We ran r2SCAN on Ba3ZnIn3 [C2/m] and found that its cell volume (Z = 4) is 1011 Å³ and its volume per atom is 36.10 Å³. When monoclinic Gd2W4O15 [P21/c] is calculated with r2SCAN, the cell volume (42 atoms) is 686.3 Å³ and the volume per atom is 16.34 Å³. We ran r2SCAN+rVV10 on tetragonal Cs2LiAlAs2 [P-4m2] and found that its cell volume is 166.3 Å³ and its number of formula units Z is 1. We ran r2SCAN+rVV10 on HfWS2Se2 [Cm] and found that its cell volume is 254.4 Å³ and its number of atoms in the cell is 12. We ran r2SCAN on orthorhombic La4O4Se2S [Amm2] and found that its cell volume (22 atoms) is 455.8 Å³ and its volume per atom is 20.72 Å³. When trigonal Cd2SSe [P3m1] is calculated with Stillinger-Weber (force field), the cell volume (4 atoms) is 104.9 Å³. We ran PBE on Sr2PbO3 [Immm] and found that its cell volume is 218.8 Å³ and its number of atoms in the cell is 12. When monoclinic SrPb2NdAlTi3O12 [C2/c] is calculated with r2SCAN, the cell volume (Z = 4) is 938.4 Å³. When trigonal Zr2Sn3S7Se3 [P3m1] is calculated with HSE06+D3(BJ), the cell volume (Z = 1) is 334.7 Å³. We ran PBEsol on orthorhombic TaW [Cmmm] and found that its cell volume (4 atoms) is 66.08 Å³. We ran r2SCAN on cubic LuHfFe4 [F-43m] and found that its cell volume (24 atoms) is 359.8 Å³. When HoBO3 [C2/c] is calculated with r2SCAN, the cell volume is 642.0 Å³ and the number of atoms in the cell is 60. When monoclinic NaAg2TiF7 [Cm] is calculated with r2SCAN, the cell volume (22 atoms) is 285.7 Å³. When trigonal CsVIO6 [P312] is calculated with r2SCAN, the cell volume (Z = 1) is 155.2 Å³. When orthorhombic CaSnPbTe3 [Imm2] is calculated with LDA, the cell volume (12 atoms) is 374.6 Å³. When orthorhombic TiNbSi2 [Pmm2] is calculated with PBEsol, the cell volume (4 atoms) is 59.48 Å³ and the volume per atom is 14.87 Å³. We ran r2SCAN+rVV10 on trigonal zirconium selenite [P-3m1] and found that its cell volume is 140.0 Å³ and its number of atoms in the cell is 9. When rhombohedral Ca2HgZnS4 [R3m] is calculated with PET-MAD-S 1.6+D3(BJ) (machine-learned potential), the cell volume (hexagonal axes, 24 atoms) is 631.2 Å³. We ran MACE-MPA-0 (machine-learned potential) on tetragonal cobalt distannide [I4/mcm] and found that its cell volume is 222.8 Å³, its number of formula units Z is 4 and its volume per atom is 18.57 Å³. When orthorhombic YZr2Ga [Cmcm] is calculated with r2SCAN+SOC, the cell volume is 379.1 Å³ and the number of formula units Z is 4. When monoclinic Tl2Pb3NpSe6 [C2/m] is calculated with r2SCAN+rVV10, the cell volume (Z = 2) is 711.1 Å³. We ran PET-OMAD-S (machine-learned potential) on KLaTe2 [R-3m] and found that its cell volume (hexagonal axes, Z = 3) is 452.7 Å³. When rhombohedral CdHgSe2 [R3m] is calculated with PBEsol, the cell volume (hexagonal axes) is 343.0 Å³ and the number of atoms in the cell is 12. When SnSi2O6 [C2] is calculated with rigid-ion Morse (force field) (remark: doubtful: it relaxed to a cell whose proportions differ from the given one's by over 8%), the cell volume is 266.9 Å³ and the number of atoms in the cell is 18.